Calculated properties

Cu2MgZrO4 [P2/m] / DD-RSH-CAM with spin-orbit coupling / theoretical band-gap energy 4.10 eV
Sr4IrO6 [R-3c], Pb substituting for Ir, 1 in 4 / BEEF-vdW / total spin magnetic moment of the cell 3 Bohr magnetons / highest spin magnetic moment among all atomic sites 0.723 Bohr magnetons
HgB2GeO6 [R-3] / PBEsol / theoretical band-gap energy 2.14 eV
UCu2Si2 [I4/mmm] / r2SCAN / size of the spin moment per uranium atom with spin-orbit interaction included 2.17 Bohr magnetons
KAsO3 [P-1] / r2SCAN / high-frequency relative permittivity 2.41 / vibrational part of the static dielectric constant 3.53 / refraction index 1.55 / birefringence 0.045 / sub-bandgap reflectance 0.047 / optical polarizability 6.71 Å³ per formula unit
Cs2KTlAs2 [Ibam] / r2SCAN+rVV10 / magnitude of C_Q(As) 162 MHz / highest zero-field quadrupole resonance frequency of the As nuclei 80.9 MHz
Tl4Y3UTe8 [R-3m] / r2SCAN+rVV10 / energy separation to the next valence band of the same spin 0.00 eV
MgAg14Sn [P4/mmm] / r2SCAN / ħω_p 6.54 eV / √⟨v_F²⟩ 10.5 ×10⁵ m/s / ρλ 13.0 ×10⁻¹⁶ Ω m² / smallest intraband plasma frequency 6.47 eV / maximum Drude plasma frequency 6.67 eV / resistivity–mean free path product along the best axis 12.9 ×10⁻¹⁶ Ω m²